{"compound": "Na2Ca3Al2F14", "space_group": "I213", "method": "r2SCAN", "strongest infrared line [cm-1]": 608, "strongest infrared line's intensity [km/mol]": 1562, "total infrared intensity [km/mol]": 5630, "highest polar longitudinal frequency [cm-1]": 685}
{"compound": "TlAlSe₂", "space_group": "I4/mcm, no. 140", "method": "r2SCAN+rVV10 and r2SCAN", "strongest infrared line [cm-1]": 325, "strongest infrared line's intensity [km/mol]": 590, "total infrared intensity [km/mol]": 1189, "highest polar longitudinal frequency [cm-1]": 378}
{"compound": "BaMgAsF", "space_group": "P4/nmm, no. 129", "method": "r2SCAN", "strongest infrared line [cm-1]": 232, "strongest infrared line's intensity [km/mol]": 429, "total infrared intensity [km/mol]": 1248, "highest polar longitudinal frequency [cm-1]": 331}
{"compound": "Tl₂MnSnTe₄", "space_group": "I4̄2m, no. 121", "method": "r2SCAN+rVV10 and PBEsol+U", "strongest infrared line [cm-1]": 165, "strongest infrared line's intensity [km/mol]": 466, "total infrared intensity [km/mol]": 1240, "highest polar longitudinal frequency [cm-1]": 203}
{"compound": "CdSbP", "space_group": "C2, no. 5", "method": "r2SCAN+rVV10 and r2SCAN", "strongest infrared line [cm-1]": 266, "strongest infrared line's intensity [km/mol]": 179, "total infrared intensity [km/mol]": 543, "highest polar longitudinal frequency [cm-1]": 421}
{"compound": "6H-BaTcO₃", "method": "r2SCAN and HSE06", "strongest infrared line [cm-1]": 523, "strongest infrared line's intensity [km/mol]": 2633, "total infrared intensity [km/mol]": 6750, "highest polar longitudinal frequency [cm-1]": 731}
{"compound": "Ba₂Cu₃O₅", "space_group": "Cmmm, no. 65", "method": "r2SCAN and HSE06", "strongest infrared line [cm-1]": 440, "strongest infrared line's intensity [km/mol]": 1301, "total infrared intensity [km/mol]": 5995, "highest polar longitudinal frequency [cm-1]": 667}
{"compound": "BaMn₂Sb₂", "space_group": "I4/mmm, no. 139", "method": "r2SCAN+rVV10 and HSE06", "strongest infrared line [cm-1]": 183, "strongest infrared line's intensity [km/mol]": 400, "total infrared intensity [km/mol]": 767, "highest polar longitudinal frequency [cm-1]": 212}
{"compound": "InAlWO₆", "space_group": "P3̄1c, no. 163", "method": "r2SCAN", "strongest infrared line [cm-1]": 508, "strongest infrared line's intensity [km/mol]": 3076, "total infrared intensity [km/mol]": 9954, "highest polar longitudinal frequency [cm-1]": 800}
{"compound": "Sr2Ca(BO3)2", "space_group": "C2/m", "method": "r2SCAN", "strongest infrared line [cm-1]": 1259, "strongest infrared line's intensity [km/mol]": 2517, "total infrared intensity [km/mol]": 7776, "highest polar longitudinal frequency [cm-1]": 1377}
{"compound": "KCo₂Se₂", "space_group": "I4/mmm, no. 139", "method": "r2SCAN and PBEsol+U", "strongest infrared line [cm-1]": 113, "strongest infrared line's intensity [km/mol]": 94.9, "total infrared intensity [km/mol]": 192}
{"compound": "La₂MoO₆", "space_group": "P2₁/c, no. 14", "method": "r2SCAN", "strongest infrared line [cm-1]": 331, "strongest infrared line's intensity [km/mol]": 1661, "total infrared intensity [km/mol]": 11039, "highest polar longitudinal frequency [cm-1]": 705}
{"compound": "bismuth trisulfide (Bi₂S₃)", "space_group": "R3̄c, no. 167", "method": "r2SCAN+rVV10 and r2SCAN", "strongest infrared line [cm-1]": 136, "strongest infrared line's intensity [km/mol]": 2803, "total infrared intensity [km/mol]": 5684, "highest polar longitudinal frequency [cm-1]": 275}
{"compound": "Ba3YIrO6", "space_group": "R-3c", "method": "r2SCAN", "strongest infrared line [cm-1]": 384, "strongest infrared line's intensity [km/mol]": 2099, "total infrared intensity [km/mol]": 6830, "highest polar longitudinal frequency [cm-1]": 563}
{"compound": "monoclinic Y₂MoO₆", "method": "r2SCAN", "strongest infrared line [cm-1]": 714, "strongest infrared line's intensity [km/mol]": 1101, "total infrared intensity [km/mol]": 8679, "highest polar longitudinal frequency [cm-1]": 880}
{"compound": "sodium pentafluorotellurate(IV) (NaTeF₅)", "space_group": "Pnma, no. 62", "method": "r2SCAN", "strongest infrared line [cm-1]": 470, "strongest infrared line's intensity [km/mol]": 288, "total infrared intensity [km/mol]": 1565, "highest polar longitudinal frequency [cm-1]": 627}
{"compound": "SrBi4S7", "space_group": "Cm", "method": "r2SCAN+rVV10 and r2SCAN", "strongest infrared line [cm-1]": 164, "strongest infrared line's intensity [km/mol]": 1996, "total infrared intensity [km/mol]": 9301, "highest polar longitudinal frequency [cm-1]": 297}
{"compound": "AgScV2O7", "space_group": "C2", "method": "r2SCAN", "strongest infrared line [cm-1]": 707, "strongest infrared line's intensity [km/mol]": 3302, "total infrared intensity [km/mol]": 13906, "highest polar longitudinal frequency [cm-1]": 971}
{"compound": "Mg₄TeSe₂S", "space_group": "P4̄m2, no. 115", "method": "r2SCAN+rVV10 and r2SCAN", "strongest infrared line [cm-1]": 275, "strongest infrared line's intensity [km/mol]": 746, "total infrared intensity [km/mol]": 2485, "highest polar longitudinal frequency [cm-1]": 368}
{"compound": "SnS2O6F2", "space_group": "P21/c", "method": "r2SCAN+rVV10 and r2SCAN", "strongest infrared line [cm-1]": 1212, "strongest infrared line's intensity [km/mol]": 1612, "total infrared intensity [km/mol]": 7209, "highest polar longitudinal frequency [cm-1]": 1357}
{"compound": "BaSr2S3", "space_group": "P-3m1", "method": "r2SCAN+rVV10 and r2SCAN", "strongest infrared line [cm-1]": 175, "strongest infrared line's intensity [km/mol]": 1114, "total infrared intensity [km/mol]": 2137, "highest polar longitudinal frequency [cm-1]": 281}
{"compound": "bismuth magnesium titanate (Bi₂MgTiO₆)", "space_group": "P1, no. 1", "method": "r2SCAN", "strongest infrared line [cm-1]": 658, "strongest infrared line's intensity [km/mol]": 1300, "total infrared intensity [km/mol]": 9790, "highest polar longitudinal frequency [cm-1]": 800}
{"compound": "thallium aluminum molybdate (TlAlMo₂O₈)", "space_group": "P3̄m1, no. 164", "method": "r2SCAN", "strongest infrared line [cm-1]": 870, "strongest infrared line's intensity [km/mol]": 4622, "total infrared intensity [km/mol]": 9591, "highest polar longitudinal frequency [cm-1]": 1004}
{"compound": "LaY2ScSe6", "space_group": "R3", "method": "r2SCAN+rVV10 and r2SCAN", "strongest infrared line [cm-1]": 163, "strongest infrared line's intensity [km/mol]": 968, "total infrared intensity [km/mol]": 4375, "highest polar longitudinal frequency [cm-1]": 268}
{"compound": "RbAgHfTe₃", "space_group": "P2₁/m, no. 11", "method": "r2SCAN+rVV10 and r2SCAN", "strongest infrared line [cm-1]": 96, "strongest infrared line's intensity [km/mol]": 428, "total infrared intensity [km/mol]": 926, "highest polar longitudinal frequency [cm-1]": 184}
{"compound": "Ba₂Ti₆O₁₃", "space_group": "C2/m, no. 12", "method": "r2SCAN+U and HSE06", "strongest infrared line [cm-1]": 562, "strongest infrared line's intensity [km/mol]": 3402, "total infrared intensity [km/mol]": 33730, "highest polar longitudinal frequency [cm-1]": 899}
{"compound": "K₃ErV₂O₈", "space_group": "P3̄m1, no. 164", "method": "r2SCAN", "strongest infrared line [cm-1]": 761, "strongest infrared line's intensity [km/mol]": 6216, "total infrared intensity [km/mol]": 10872, "highest polar longitudinal frequency [cm-1]": 1011}
{"compound": "Ba4MnRuO8", "space_group": "Cmmm", "method": "r2SCAN+U and HSE06", "strongest infrared line [cm-1]": 439, "strongest infrared line's intensity [km/mol]": 2452, "total infrared intensity [km/mol]": 14595, "highest polar longitudinal frequency [cm-1]": 641}
{"compound": "AgMgPO₄", "space_group": "I4̄, no. 82", "method": "r2SCAN", "strongest infrared line [cm-1]": 1037, "strongest infrared line's intensity [km/mol]": 1481, "total infrared intensity [km/mol]": 3798, "highest polar longitudinal frequency [cm-1]": 1110}
{"compound": "Nb₃O₇F", "space_group": "Cm, no. 8", "method": "r2SCAN", "strongest infrared line [cm-1]": 645, "strongest infrared line's intensity [km/mol]": 2790, "total infrared intensity [km/mol]": 18262, "highest polar longitudinal frequency [cm-1]": 990}
{"compound": "Ba₃MgTaNbO₉", "space_group": "P3m1, no. 156", "method": "r2SCAN", "strongest infrared line [cm-1]": 205, "strongest infrared line's intensity [km/mol]": 6156, "total infrared intensity [km/mol]": 16986, "highest polar longitudinal frequency [cm-1]": 803}
{"compound": "Ca₃CrN₃", "space_group": "Cmcm, no. 63", "method": "r2SCAN and HSE06", "strongest infrared line [cm-1]": 722, "strongest infrared line's intensity [km/mol]": 2190, "total infrared intensity [km/mol]": 8410, "highest polar longitudinal frequency [cm-1]": 870}